PET-MAD-S 1.6 (machine-learned potential) predicts that SiC [Imm2] (at 4 GPa) has a lowest q = 0 optical phonon frequency ν_opt (minus sign if imaginary) of 334.5 cm⁻¹, an isotropic average of the lattice thermal conductivity tensor at room temperature of 247.6 W m⁻¹ K⁻¹ and an orientation-averaged phonon thermal conductivity at room temperature for isotopically pure material of 266.0 W m⁻¹ K⁻¹. In experiments on SiC (6H, P63mc), the thermal conductivity is 4.9 W/(cm K) (293 K, doping 1e17 cm-3).

r2SCAN+U predicts that Li4Cr5Ti3O16 [P2/m, #10] has a density ρ of 4.00 g/cm^3 and an energy above the lowest-energy combination of other phases of 9 meV/atom.

DFT (r2SCAN) predicts that Zn12InAl6 [R-3m, #166] has an interband ε2 at 0.5 eV of 232, an interband ε2 at 0.75 eV of 155, an interband ε2 at 1 eV of 95, an interband ε2 at 1.25 eV of 65, an interband ε2 at 1.5 eV of 48 and an interband ε2 at 2 eV of 25.

DFT (r2SCAN) predicts that NbPd9Sn2 [P4/mmm, #123] has an interband ε2 at 3 eV of 17 and an interband ε2 at 5 eV of 6.4.

hybrid DFT (HSE06) gives Ba2Rh [Fm-3m, #225] a ΔEf of -0.18 eV/atom.

DFT (r2SCAN) predicts that CoPd2Sn6 [P21/c] has a magnetization M of 0.00 μB/atom.

DFT (r2SCAN) predicts that YIn2CrS6 [R3, #146] has a shear modulus of 34.4 GPa, a Young's modulus of 90.7 GPa, a Poisson's coefficient ν of 0.32, a density ρ of 4.31 g/cm^3, a bulk modulus under hydrostatic loading of 83.6 GPa and a universal anisotropy index A^U of 0.09.

r2SCAN+rVV10 gives Na4AgAt5 [R-3m, #166] an electron effective mass in the ab plane of 0.19 m_0 and an electron effective mass along c of 0.26 m_0.

DFT (r2SCAN) predicts that Pd6Pt3Sn [P21/m, #11] has a ΔEf of -0.18 eV/atom.

r2SCAN + SOC gives mobile electrons in SrZnHf2N4 [Cmcm, #63] (remark: The undoped crystal's own electrons and holes change the coefficient by 10 μV/K or more up to 10¹⁸ per cm³ at 900 K, and the second set's often at heavier doping and lower temperature too. Those values hang on the gap, and on giving electrons and holes the same relaxation time. r2SCAN usually makes a gap too narrow. HSE06 gives these bands a gap of 1.57 eV) an absolute Seebeck coefficient S(T = 600 K) at doping level N = 1e+18 cm⁻³ of -537 μV K⁻¹, an absolute Seebeck coefficient S(T = 600 K) at doping level N = 1e+19 cm⁻³ of -340 μV K⁻¹, an absolute Seebeck coefficient S(T = 600 K) at doping level N = 1e+20 cm⁻³ of -158 μV K⁻¹ and an absolute Seebeck coefficient S(T = 600 K) at doping level N = 1e+21 cm⁻³ of -48 μV K⁻¹.

hybrid DFT (HSE06) predicts that Nd_Sr in SrTiO3 [Imma, #74] (remark: By its imaginary polar vibration the perfect crystal would distort at 0 K, and these numbers are for the undistorted form; 4f levels left out) has a (+/0) charge transition level above the VBM of 3.38 eV and a (+/0) charge transition level below the CBM of 0.00 eV.

DFT (r2SCAN) predicts that α′-Ca(BH4)2 [I-42d, #122] has a calculated band-gap energy of 5.64 eV.

DFT (r2SCAN) gives Yb2IrGe2 [C2/m] an elastic constant C46 of 15.2 GPa.

DFT (r2SCAN) gives TiPN3 [Amm2, #38] an average on-site force constant of Ti of 369 N/m, an average on-site force constant of P of 647 N/m and an average on-site force constant of N of 357 N/m.

DFT (r2SCAN) predicts that Cs2VO4H [Cmc21, #36] has an E_above_hull of 69 meV/atom, an atomisation energy per atom of 4.61 eV/atom and a density ρ of 3.68 g/cm^3.

DFT-PBEsol predicts that RhNi2Al3 [P-3m1, #164] (remark: without LO-TO splitting) has a top zone-centre optical mode of 353 cm⁻¹.

GW (G₀W₀@r2SCAN) predicts that HfZrO4 [P21/c] has a calculated band-gap energy of 5.90 eV.

r2SCAN+rVV10 gives a (100) slab of K2ZnSnTe4 [I-42m, #121] a surface energy γ of 0.32 J m⁻².

r2SCAN+rVV10 predicts that Ca3AlSb3 [Pnma, #62] has a m*_DOS,e of 0.52 m_0, a density of states effective mass of holes mdh of 0.69 m_0, a closest approach in energy of the next band to the lowest conduction band in the vicinity of the CBM of 0.08 eV, a smallest principal value of the conduction-band effective mass tensor of 0.14 m_0, a heaviest principal electron mass of 1.50 m_0 and an energy separation between the CBM and the opposite-spin conduction band edge of 0.00 eV.

DFT (r2SCAN) predicts that Cu2TaF8 [P-3m1, #164] has a magnetization M of 0.09 μB/atom.

DFT (r2SCAN) gives Hf2CoIr [P4/mmm] an avg. Bader charge (Hf) of 1.57 e, an avg. Bader charge (Co) of -1.24 e and an avg. Bader charge (Ir) of -1.89 e.

r2SCAN+U predicts that GdCrTeO6 [P-31c, #163] has an electron DOS effective mass of 1.3 m_0, an electron effective density of states (Nc) at room temperature of 3.7e+19 cm^-3, a spacing of the two lowest conduction bands in the spin channel of the CBM of 0.08 eV, a mh of 6.8 m_0, a valence band DOS mass of 8.4 m_0 and a valence-band effective DOS at room temperature of 6.2e+20 cm^-3.

DFT (r2SCAN) predicts that Sr6Nb2O11 [P1, #1] has a calculated band-gap energy of 4.04 eV.

hybrid DFT (HSE06) predicts that the interface of Ti3SiC2(0001) on 4H-SiC(0001) (remark: the cell has a built-in field; an idealized interface; the same calculation in r2SCAN failed its lab check on Si and Ge) has an electron Schottky barrier height of 1.17 eV and a ΦBp of 1.96 eV.